First-principles data

Compound	Space group	Functional	Result
Ba₂NiOsO₆	P3̄m1	r2SCAN+U	DOS at the Fermi level (SOC included) 0.37 per eV per atom
ScPtCuAu	I4̄m2	r²SCAN	DOS at the Fermi level (SOC included) 0.37 per eV per atom
Mn₄Fe₂Sb₃	P4̄m2	r²SCAN	DOS at the Fermi level (SOC included) 0.28 per eV per atom
NbRuRhPt	Pmmm	r²SCAN	DOS at the Fermi level (SOC included) 0.46 per eV per atom; cohesive energy per atom with spin-orbit coupling (SOC) 6.27 eV atom⁻¹
Zr₄AuC₂As	P6̄m2	r²SCAN	DOS at the Fermi level (SOC included) 0.45 per eV per atom
Hf₄GaAlN₂	P6̄m2	r²SCAN	DOS at the Fermi level (SOC included) 0.29 per eV per atom
Sr₆RhPt	Amm2	r2SCAN+rVV10	DOS at the Fermi level (SOC included) 0.61 per eV per atom
Ba₄TiRe₂O₁₂	R3̄m	r2SCAN+U	DOS at the Fermi level (SOC included) 0.31 per eV per atom
SrPtN	P4₂/mmc	r²SCAN	DOS at the Fermi level (SOC included) 0.29 per eV per atom
NiPd5Te	P4/mmm	r²SCAN	DOS at the Fermi level (SOC included) 0.38 per eV per atom
La₃PTe₂	Immm	r2SCAN+rVV10	DOS at the Fermi level (SOC included) 0.48 per eV per atom
Ag₃In₂Sn	Cmcm	r²SCAN	DOS at the Fermi level (SOC included) 0.37 per eV per atom